Computed values

Formula; Space group; Functional; Electron mass 2° off the a-axis [m_e]; Electron effective mass m* along a direction tilted 3° from the reciprocal axis b* [m_e]
CsPuBS4; P-1; r2SCAN; 19; 33